Computed values

According to WC, MnNi5 [P2/m] has a net magnetization of 1.00 Bohr magnetons per atom.

At the r2SCAN level, Ti12CoZn3 [P4/mmm] shows a net magnetization of 0.10 Bohr magnetons per atom.

According to r2SCAN, Mn3InSb5 [P6/mmm] has a net magnetization of 0.00 Bohr magnetons per atom.

At the r2SCAN level, Rb2YTe3O12 [R-3m] shows a net magnetization of 0.06 Bohr magnetons per atom.

At the r2SCAN level, MnCoIr6 [P4/mmm] shows a net magnetization of 0.07 Bohr magnetons per atom.

According to r2SCAN, Ni6GaTe2 [I-4m2] has a net magnetization of 0.00 Bohr magnetons per atom.

According to r2SCAN, Sc3Mg2In [P-3m1] has a net magnetization of 0.00 Bohr magnetons per atom.

At the r2SCAN+rVV10 level, RaCdSiS4 [Ama2] shows a net magnetization of 0.00 Bohr magnetons per atom.

According to r2SCAN+U, GaVO2 [C2/m] has a net magnetization of 0.00 Bohr magnetons per atom.

According to r2SCAN, Co2RhS4 [Imma] has a net magnetization of 0.00 Bohr magnetons per atom.

At the r2SCAN level, Zr3Tc2Al [P-3m1] shows a net magnetization of 0.00 Bohr magnetons per atom.

According to r2SCAN, EuSbO2I [Cmcm] has a net magnetization of 1.40 Bohr magnetons per atom.

According to r2SCAN+rVV10, In4AsP3 [I-42m] has a net magnetization of 0.00 Bohr magnetons per atom.

According to r2SCAN, V3Ru4Si [R-3m] has a net magnetization of 0.21 Bohr magnetons per atom.

According to r2SCAN, CsCl-type YAl has a net magnetization of 0.00 Bohr magnetons per atom.

At the r2SCAN+rVV10 level, C26H18Br2Cl2CuN4O6S2 [P-1] shows a net magnetization of 0.02 Bohr magnetons per atom.